1T'-molybdenum(IV) telluride, temperature: 300 K / r2SCAN+rVV10 / cubic force at classical thermal amplitudes (% of harmonic) 15 / four-phonon share of heat-carrying phonon scattering in per cent 3 / percentage of κ_lat carried by phonon coherences 1
MnPdAu2 in P4/mmm / DFT (r2SCAN) / NN Mn–Au separation 2.83 Å / NN Pd–Au separation 2.83 Å
CrNiAl2 in P4/mmm / r2SCAN + spin-orbit coupling / orbital moment per Ni atom (M ∥ c) 0.011 μ_B / Ni orbital magnetic moment (spin quantization axis along a) 0.024 μ_B
Cu2HgSnTe3Se in Cm, holes / HSE06 + spin-orbit coupling / maximum PF/τ at 300 K 5.6 ×10¹⁰ W/(m K² s) / maximum PF/τ at 600 K 19 ×10¹⁰ W/(m K² s) / maximum PF/τ at 900 K 36 ×10¹⁰ W/(m K² s)
HfSnSe3 in Pnma / r2SCAN+rVV10 shifted to the HSE06 gap / refractive index for 589 nm light polarised parallel to the a-axis 3.51 / index of refraction along b at a wavelength of 589 nm 3.97 / RI at 589 nm (along c) 3.44
ordered Hg0.75Zn0.25Te(1 0 0) in I-42m, 16.0-Å-thick slab / SevenNet-0 (machine-learned potential) / surface energy 0.2 J m⁻²
MgMn4P2 in Cmmm / DFT (r2SCAN) / intensity reflection coefficient at 450 nm 43 % / intensity reflection coefficient at 550 nm 46 % / intensity reflection coefficient at 633 nm 50 % / intensity reflection coefficient at 650 nm 49 %
Ti3RhAl2N in Fd-3m / DFT (r2SCAN) / compression modulus 185 GPa
ScAgSn2 in P4/mmm / DFT (r2SCAN) / width of the hyperbolic region 0.00 eV / avg. Im ε_inter for λ from 800 to 2500 nm 41
orthorhombic MgB4(100) covered by hexagonal WSe2(0001) / r2SCAN+rVV10 / work of interfacial separation 0.44 J m⁻² / shortest interatomic distance across the interface 2.92 Å
Cr2Co3Ir3 in Fmmm, +1.5% uniaxial strain along [100] / DFT (r2SCAN) (remark: doubtful) / calculated electronic band gap 0.0 eV
CaNiGa4 in Cmcm / DFT (r2SCAN) / average QTAIM atomic volume of Ca 13.2 Å^3 / average QTAIM atomic volume of Ni 15.1 Å^3 / average QTAIM atomic volume of Ga 18.6 Å^3